Calculated properties

| Compound | Symmetry | Theory | Result |
|---|---|---|---|
| Tl₂AgCuCl₅ | Cmc2₁ | r²SCAN+U+rVV10 | plasma frequency 1.14 eV; rms Fermi velocity 1.56 ×10⁵ m/s; resistivity times mean free path 64.0 ×10⁻¹⁶ Ω m²; lowest plasma frequency 0.35 eV; highest plasma frequency 1.57 eV; resistivity times mean free path along best axis 35.9 ×10⁻¹⁶ Ω m² |
| BaYAu2 | P4/mmm | DFT (r2SCAN) | plasma frequency 4.42 eV; rms Fermi velocity 4.79 ×10⁵ m/s; resistivity times mean free path 12.8 ×10⁻¹⁶ Ω m²; lowest plasma frequency 4.36 eV; highest plasma frequency 4.46 eV; resistivity times mean free path along best axis 12.7 ×10⁻¹⁶ Ω m² |
| Zr4SnSb7 | Pm | DFT (r2SCAN) | plasma frequency 2.42 eV; rms Fermi velocity 4.56 ×10⁵ m/s; resistivity times mean free path 40.3 ×10⁻¹⁶ Ω m²; lowest plasma frequency 0.91 eV; highest plasma frequency 3.15 eV; resistivity times mean free path along best axis 25.0 ×10⁻¹⁶ Ω m² |
| WPt₆In | P4/mmm | DFT (r2SCAN) | plasma frequency 3.15 eV; rms Fermi velocity 3.54 ×10⁵ m/s; resistivity times mean free path 19.5 ×10⁻¹⁶ Ω m²; lowest plasma frequency 2.57 eV; highest plasma frequency 3.41 eV; resistivity times mean free path along best axis 16.9 ×10⁻¹⁶ Ω m² |
| LaIr2P | P6222 | DFT (r2SCAN) | plasma frequency 2.25 eV; rms Fermi velocity 3.86 ×10⁵ m/s; resistivity times mean free path 38.8 ×10⁻¹⁶ Ω m²; lowest plasma frequency 1.76 eV; highest plasma frequency 2.45 eV; resistivity times mean free path along best axis 33.5 ×10⁻¹⁶ Ω m² |
| Y₂Rh₃Sb | P6₃/mmc | DFT (r2SCAN) | plasma frequency 2.57 eV; rms Fermi velocity 3.24 ×10⁵ m/s; resistivity times mean free path 25.9 ×10⁻¹⁶ Ω m²; lowest plasma frequency 1.99 eV; highest plasma frequency 3.45 eV; resistivity times mean free path along best axis 14.9 ×10⁻¹⁶ Ω m² |
| Pt3InO6 | Cmmm | DFT (r2SCAN) | plasma frequency 2.17 eV; rms Fermi velocity 2.81 ×10⁵ m/s; resistivity times mean free path 32.1 ×10⁻¹⁶ Ω m²; lowest plasma frequency 1.08 eV; highest plasma frequency 3.40 eV; resistivity times mean free path along best axis 14.2 ×10⁻¹⁶ Ω m² |
| Ca₂LaRuC₄ | C2/m | DFT (r2SCAN) | plasma frequency 2.48 eV; rms Fermi velocity 3.39 ×10⁵ m/s; resistivity times mean free path 28.3 ×10⁻¹⁶ Ω m²; lowest plasma frequency 1.89 eV; highest plasma frequency 2.77 eV; resistivity times mean free path along best axis 21.5 ×10⁻¹⁶ Ω m² |
| Mg₃NiGa₃ | C2/m | DFT (r2SCAN) | plasma frequency 5.66 eV; rms Fermi velocity 8.05 ×10⁵ m/s; resistivity times mean free path 13.1 ×10⁻¹⁶ Ω m²; lowest plasma frequency 4.37 eV; highest plasma frequency 6.88 eV; resistivity times mean free path along best axis 9.56 ×10⁻¹⁶ Ω m² |
| Ni₃Te₂ | C2/m | r²SCAN+rVV10 | plasma frequency 4.66 eV; rms Fermi velocity 4.50 ×10⁵ m/s; resistivity times mean free path 10.5 ×10⁻¹⁶ Ω m²; lowest plasma frequency 3.43 eV; highest plasma frequency 5.19 eV; resistivity times mean free path along best axis 8.61 ×10⁻¹⁶ Ω m² |
| BaAu₄Sb₄ | P4₂/n | r²SCAN+rVV10 | plasma frequency 3.21 eV; rms Fermi velocity 5.58 ×10⁵ m/s; resistivity times mean free path 30.4 ×10⁻¹⁶ Ω m²; lowest plasma frequency 1.99 eV; highest plasma frequency 4.79 eV; resistivity times mean free path along best axis 14.2 ×10⁻¹⁶ Ω m² |
| ScZr₂Fe₄Ge₄ | Immm | DFT (r2SCAN) | plasma frequency 1.65 eV; rms Fermi velocity 1.87 ×10⁵ m/s; resistivity times mean free path 36.5 ×10⁻¹⁶ Ω m²; lowest plasma frequency 1.37 eV; highest plasma frequency 1.94 eV; resistivity times mean free path along best axis 28.8 ×10⁻¹⁶ Ω m² |
| LaPt3Au9 | C2/m | DFT (r2SCAN) | plasma frequency 4.02 eV; rms Fermi velocity 6.61 ×10⁵ m/s; resistivity times mean free path 21.4 ×10⁻¹⁶ Ω m²; lowest plasma frequency 3.33 eV; highest plasma frequency 4.45 eV; resistivity times mean free path along best axis 18.0 ×10⁻¹⁶ Ω m² |
| Sr₂FeRhO₆ | Fm-3m | r²SCAN+U | plasma frequency 2.37 eV; rms Fermi velocity 3.11 ×10⁵ m/s; resistivity times mean free path 29.4 ×10⁻¹⁶ Ω m²; spin polarisation of current -100 % |
| SrCa₁₄Mg | P4/mmm | DFT (r2SCAN) | plasma frequency 2.95 eV; rms Fermi velocity 3.61 ×10⁵ m/s; resistivity times mean free path 22.1 ×10⁻¹⁶ Ω m² |
| MnPt5 | C2/m | DFT (r2SCAN) | plasma frequency 4.87 eV; rms Fermi velocity 3.58 ×10⁵ m/s; resistivity times mean free path 8.92 ×10⁻¹⁶ Ω m²; lowest plasma frequency 3.70 eV; highest plasma frequency 5.59 eV; resistivity times mean free path along best axis 6.97 ×10⁻¹⁶ Ω m² |
| Au₄BiSb | F-43m | DFT (r2SCAN) | plasma frequency 4.68 eV; rms Fermi velocity 8.59 ×10⁵ m/s; resistivity times mean free path 20.3 ×10⁻¹⁶ Ω m² |